Simulation summary

Sr2AlVO5 (Ima2)
functional: r²SCAN+U and HSE06
remark: signs depend on the cell's orientation
piezoelectric constant e15: -0.40 C/m2
piezoelectric constant e24: -0.18 C/m2
piezoelectric constant e31: -0.53 C/m2
piezoelectric constant e32: -0.31 C/m2
piezoelectric constant e33: 0.20 C/m2

ordered Sn0.25Ge0.75Se (Pm)
functional: r²SCAN+rVV10 and r²SCAN
remark: signs depend on the cell's orientation
piezoelectric constant e31: 0.15 C/m2
piezoelectric constant e32: 0.15 C/m2
piezoelectric constant e33: 0.38 C/m2
piezoelectric constant e35: 0.00 C/m2

V2Te2O9 (Fdd2)
functional: r2SCAN
remark: signs depend on the cell's orientation
piezoelectric constant e15: -0.28 C/m2
piezoelectric constant e24: 0.33 C/m2
piezoelectric constant e31: -0.41 C/m2
piezoelectric constant e32: -0.49 C/m2
piezoelectric constant e33: -1.79 C/m2

Ag2CuAsO4 (P1)
functional: r2SCAN
remark: signs depend on the cell's orientation
piezoelectric constant e11: -0.24 C/m2
piezoelectric constant e12: -0.20 C/m2
piezoelectric constant e13: -0.31 C/m2
piezoelectric constant e14: 0.41 C/m2
piezoelectric constant e15: -0.02 C/m2
piezoelectric constant e16: -0.14 C/m2

BaSrMnO4 (I4mm)
functional: r²SCAN+U and HSE06
remark: signs depend on the cell's orientation
piezoelectric constant e15: -0.02 C/m2
piezoelectric constant e31: -0.10 C/m2
piezoelectric constant e33: -0.93 C/m2

CaAu2F8 (I422)
functional: r2SCAN
remark: signs depend on the cell's orientation
piezoelectric constant e14: -0.01 C/m2

La4Bi2O9 (P1)
functional: r2SCAN
remark: signs depend on the cell's orientation
piezoelectric constant e31: -0.57 C/m2
piezoelectric constant e32: -0.46 C/m2
piezoelectric constant e33: -0.39 C/m2
piezoelectric constant e34: 0.01 C/m2
piezoelectric constant e35: -0.24 C/m2
piezoelectric constant e36: 0.19 C/m2

Se2S (P1)
functional: r²SCAN+rVV10 and r²SCAN
remark: signs depend on the cell's orientation
piezoelectric constant e11: -0.05 C/m2
piezoelectric constant e12: 0.00 C/m2
piezoelectric constant e13: -0.02 C/m2
piezoelectric constant e14: 0.03 C/m2
piezoelectric constant e15: 0.00 C/m2
piezoelectric constant e16: -0.04 C/m2

half-Heusler ScNiSb
functional: r2SCAN
remark: signs depend on the cell's orientation
piezoelectric constant e14: 0.04 C/m2

ZnBeSe2 (Cm)
functional: r2SCAN
remark: signs depend on the cell's orientation
piezoelectric constant e11: -0.07 C/m2
piezoelectric constant e12: 0.04 C/m2
piezoelectric constant e13: 0.06 C/m2
piezoelectric constant e15: -0.03 C/m2
piezoelectric constant e24: 0.11 C/m2
piezoelectric constant e26: 0.07 C/m2

GaPOSe3 (P1)
functional: r2SCAN
remark: signs depend on the cell's orientation
piezoelectric constant e31: 0.09 C/m2
piezoelectric constant e32: -0.14 C/m2
piezoelectric constant e33: -0.07 C/m2
piezoelectric constant e34: -0.02 C/m2
piezoelectric constant e35: 0.05 C/m2
piezoelectric constant e36: 0.11 C/m2

La3Si2O7Cl3 (P2_1)
functional: r2SCAN
remark: signs depend on the cell's orientation
piezoelectric constant e14: 0.13 C/m2
piezoelectric constant e16: -0.21 C/m2
piezoelectric constant e21: -0.39 C/m2
piezoelectric constant e22: -0.55 C/m2
piezoelectric constant e23: -0.45 C/m2
piezoelectric constant e25: 0.11 C/m2